Q: What does PBE+D3(BJ) give for Zn$_2$SSe (#31)?
A: The unit cell volume is 168.7 Å³ and the number of formula units Z is 2.

Task: estimate the LDA result for Cr$_3$MoO$_{12}$ (#107).
Answer: unit cell volume (Z = 2) 405.3 Å³

Task: estimate the PET-OMat-S (machine-learned potential) result for B2 TiRu (Pm-3m).
Answer: unit cell volume 29.24 Å³ and number of atoms in the cell 2

Q: What does r²SCAN give for ScCu$_2$Si (#63)?
A: The unit cell volume is 231.7 Å³, the number of formula units Z is 4 and the volume per atom is 14.48 Å³.

Task: estimate the r²SCAN result for Ga2GeS (I-42d).
Answer: unit cell volume 355.0 Å³ and number of atoms in the cell 16

Q: What does LDA give for ZnCu$_3$O$_4$ (#99)?
A: The unit cell volume (Z = 1) is 88.77 Å³.

Task: estimate the r2SCAN+U result for CuReO$_4$ (#63).
Answer: unit cell volume (24 atoms) 336.0 Å³

Task: estimate the PET-OMat-S+D3(BJ) (machine-learned potential) result for greenockite (CdS).
Answer: unit cell volume 100.9 Å³ and number of formula units Z 2

Q: What does rMS-RPBEl give for NbGaF$_6$ (#149)?
A: The unit cell volume (8 atoms) is 169.2 Å³ and the volume per atom is 21.15 Å³.

Q: What does PBE give for Cs2SiP2 (Ibam)?
A: The unit cell volume (20 atoms) is 686.0 Å³.

Task: estimate the r2SCAN+rVV10 result for RbAuBr$_4$ (#14).
Answer: unit cell volume (12 atoms) 391.1 Å³

Task: estimate the r²SCAN result for CsNa$_2$Cu$_3$As$_2$ (#166).
Answer: unit cell volume (hexagonal axes, 24 atoms) 580.1 Å³

Q: What does PET-OMat-S (machine-learned potential) give for PdPtCu$_6$ (#225)?
A: The unit cell volume (32 atoms) is 409.6 Å³.

Task: estimate the SevenNet-0 (machine-learned potential) result for NbAs$_2$ (#12).
Answer: unit cell volume 222.2 Å³ and number of formula units Z 4

Task: estimate the r²SCAN result for CsKMg$_2$F$_6$ (#187).
Answer: unit cell volume 164.6 Å³ and number of formula units Z 1

Q: What does r²SCAN give for YAlV2O8 (I-4)?
A: The unit cell volume (24 atoms) is 253.0 Å³.

Q: What does r²SCAN give for SrPbHf2O6 (P4/mmm)?
A: The unit cell volume is 139.0 Å³, the number of formula units Z is 1 and the volume per atom is 13.90 Å³.

Q: What does PBEsol give for Ru$_2$Pt (#71)?
A: The unit cell volume (Z = 2) is 83.21 Å³ and the volume per atom is 13.87 Å³.

Q: What does r2SCAN+rVV10 give for GaGeTe$_3$ (#148)?
A: The unit cell volume (hexagonal axes, Z = 6) is 887.1 Å³.

Q: What does PBEsol give for Co2Ag2GaSb (P-6m2)?
A: The unit cell volume is 88.17 Å³ and the number of atoms in the cell is 6.

Task: estimate the r2SCANh result for ε-FeSi.
Answer: unit cell volume (Z = 4) 88.96 Å³ and volume per atom 11.12 Å³

Q: What does PBE give for spinel ZnGa$_2$O$_4$?
A: The unit cell volume (Z = 8) is 603.1 Å³ and the volume per atom is 10.77 Å³.

Q: What does r2SCAN+U give for NH$_4$FeBP$_2$O$_8$(OH) (#14)?
A: The unit cell volume is 744.0 Å³ and the number of formula units Z is 4.

Task: estimate the PET-OMAD-S (machine-learned potential) result for K2PdC2 (P-3m1).
Answer: unit cell volume 117.0 Å³ and number of formula units Z 1